First-principles data

HfTaC [Pnma], (201) surface by r2SCAN meta-GGA → specific surface energy 2.7 J/m²
AuGa$_2$LaMg [#44] by r2SCAN meta-GGA → interband imaginary permittivity ε″ at 0.5 eV 31, interband imaginary permittivity ε″ at 0.75 eV 29, interband imaginary permittivity ε″ at 1 eV 34, interband imaginary permittivity ε″ at 1.25 eV 27, interband imaginary permittivity ε″ at 1.5 eV 21, interband imaginary permittivity ε″ at 2 eV 24
PdS$_4$Se$_2$V$_2$ [#12] by HSE06 hybrid DFT → calculated band gap E$_g$ 0.0 eV
CsIn5(TeO3)4I4Br4 [P1] by r2SCAN meta-GGA → E$_f$ -1.3 eV atom⁻¹
La$_2$O$_6$VZn [#14] by r2SCAN+U → mean-field ordering temperature 2.8 K, Curie–Weiss temperature -1.8 K
LaV$_{0.25}$Sc$_{0.75}$O$_3$ [#62], random alloy by r2SCAN+U → V/N 13 Å³ per atom
Ag$_2$BiCuTe$_4$ [#121] by r2SCAN+rVV10 → calculated density 6.59 g/cm³, ΔE vs. competing phases 113 meV/atom, cohesive energy (E$_{coh}$) 2.90 eV atom⁻¹, electronic density of states at the Fermi level N(E$_F$) 0.60 per eV per atom
Cl$_6$InLiSn$_2$ [#146] by r2SCAN+rVV10 → in-plane electron effective mass m*$_{ab}$ 1.1 m_0, electron effective mass along the c axis 0.94 m_0
AlCuS$_4$Zn$_2$ [#82] by DD-r2SCANH with spin-orbit coupling → smallest vertical gap relative to the band gap E$_g$, both from DD-r2SCANH 0.00 eV
amorphous Si86Al9P5 oxide by r2SCAN with HSE06's shift (remark: a learned potential made the glass) → calculated Tauc band gap 7.428 eV, refractive index n at λ = 633 nm 1.477
BPSi$_2$ [#9], light: lamp, lifetime: 1, gap: HSE06, bands: semilocal by HSE06, without spin-orbit coupling → calculated energy gap of the cell's light-absorbing material 0.79 eV
Al$_6$PdSc$_2$ [#164] by r2SCAN meta-GGA → density of states at the Fermi energy 0.46 per eV per atom